First-principles data

Boltzmann equation in r²SCAN+U gives NaV(HAsO4)(AsO4) (Pc, no. 7) a wave-like tunneling fraction of the lattice thermal conductivity at room temperature from the Boltzmann transport equation with r2SCAN+U of 29.00 % and a r2SCAN+U BTE mode-averaged phonon linewidth normalized by frequency at room temperature of 4.00 %.